Crystal; Space group; Functional; Result
CrO₄RbSn; No. 6; r2SCAN+U shifted to the HSE06 gap; "refractive index at 589 nm (perpendicular to the ab plane) 1.75; refractive index at 589 nm (along a) 1.89; refractive index at 589 nm (along b) 1.91"
C₁₄H₁₈Cl₂N₆O₆; No. 2; r2SCAN+rVV10 shifted to the HSE06 gap; "refractive index at 589 nm (at 52° from a) 1.49; refractive index at 589 nm (at 39° from c) 1.86; refractive index at 589 nm (at 31° from b) 1.86"
AsBiMg₂O₆; No. 63; r2SCAN shifted to the HSE06 gap; "refractive index at 589 nm (along a) 1.91; refractive index at 589 nm (along b) 1.86; refractive index at 589 nm (along c) 1.94"
CaCoO₆Sr₃; No. 167; r2SCAN+U shifted to the HSE06 gap; "refractive index at 589 nm (across c) 2.21; refractive index at 589 nm (along c) 2.26"
AgDyS₄Zr; No. 74; r2SCAN shifted to the HSE06 gap; "refractive index at 589 nm (along a) 2.99; refractive index at 589 nm (along b) 2.98; refractive index at 589 nm (along c) 3.03"
C₈H₁₀FNO₄; No. 5; r2SCAN+rVV10 shifted to the HSE06 gap; "refractive index at 589 nm (at 32° from c) 1.58; refractive index at 589 nm (along b) 1.64; refractive index at 589 nm (at 38° from a) 1.65"
Ca₄GeSe₅; No. 79; r2SCAN+rVV10 shifted to the HSE06 gap; "refractive index at 589 nm (across c) 2.74; refractive index at 589 nm (along c) 2.82"
CsBiCuCl6; C2; r2SCAN+rVV10 shifted to the HSE06 gap; "refractive index at 589 nm (at 36° from c) 1.78; refractive index at 589 nm (along b) 1.89; refractive index at 589 nm (at 42° from a) 1.90"
KYMo2O8; Pbcn; r2SCAN shifted to the HSE06 gap; "refractive index at 589 nm (along a) 1.99; refractive index at 589 nm (along b) 1.99; refractive index at 589 nm (along c) 1.98"
GaP₃Sr₃; No. 62; r2SCAN+rVV10 shifted to the HSE06 gap; "refractive index at 589 nm (along a) 3.22; refractive index at 589 nm (along b) 3.08; refractive index at 589 nm (along c) 3.22"
CuGa6Sb7Te8Cl24; P-1; r2SCAN+rVV10 shifted to the HSE06 gap; "refractive index at 589 nm (at 51° from c) 2.48; refractive index at 589 nm (at 43° from a) 2.61; refractive index at 589 nm (at 54° from b) 2.81"
At₂Mn; No. 164; r2SCAN+rVV10 shifted to the HSE06 gap; "refractive index at 589 nm (across c) 2.51; refractive index at 589 nm (along c) 2.42"
AgCsF₆Ti; No. 149; r2SCAN shifted to the HSE06 gap; "refractive index at 589 nm (across c) 1.51; refractive index at 589 nm (along c) 1.48"
C₂₈H₃₂Cl₂MnN₈O₂; No. 2; r2SCAN+rVV10 shifted to the HSE06 gap; "refractive index at 589 nm (at 31° from a) 1.64; refractive index at 589 nm (at 35° from c) 1.69; refractive index at 589 nm (at 39° from b) 1.79"
C₁₄H₁₄Cl₂N₂O₄; No. 2; r2SCAN+rVV10 shifted to the HSE06 gap; "refractive index at 589 nm (at 42° from a) 1.68; refractive index at 589 nm (at 48° from b) 1.74; refractive index at 589 nm (at 35° from c) 1.77"
LiMo₂O₈Sb; No. 15; r2SCAN shifted to the HSE06 gap; "refractive index at 589 nm (at 29° from c) 2.29; refractive index at 589 nm (along b) 2.51; refractive index at 589 nm (at 18° from a) 2.54"
AcN₆P₃; No. 72; r2SCAN shifted to the HSE06 gap; "refractive index at 589 nm (along a) 2.02; refractive index at 589 nm (along b) 2.19; refractive index at 589 nm (along c) 2.09"
LiTlCuF6; P-31c; r2SCAN shifted to the HSE06 gap; "refractive index at 589 nm (across c) 1.65; refractive index at 589 nm (along c) 1.66"
Tl3TbAs2O6; P-3m1; r2SCAN shifted to the HSE06 gap; "refractive index at 589 nm (across c) 2.25; refractive index at 589 nm (along c) 2.29"
CdCl₄Hg; No. 12; r2SCAN+rVV10 shifted to the HSE06 gap; "refractive index at 589 nm (nearly perpendicular to the bc plane) 1.95; refractive index at 589 nm (at 4° from c) 2.01; refractive index at 589 nm (along b) 2.01"
CeCl₈Na₂U; No. 10; r2SCAN+U shifted to the HSE06 gap; "refractive index at 589 nm (at 39° from a) 1.66; refractive index at 589 nm (at 41° from c) 1.71; refractive index at 589 nm (along b) 1.74"
H₈Mg₂NaRh; No. 164; r2SCAN shifted to the HSE06 gap; "refractive index at 589 nm (across c) 2.03; refractive index at 589 nm (along c) 1.94"
F₆LiMgV; No. 102; r2SCAN+U shifted to the HSE06 gap; "refractive index at 589 nm (across c) 1.47; refractive index at 589 nm (along c) 1.49"
MnIn2GaO6; P1; r2SCAN+U shifted to the HSE06 gap; "refractive index at 589 nm (at 64° from b) 2.05; refractive index at 589 nm (at 6° from c) 2.18; refractive index at 589 nm (at 23° from a) 2.23"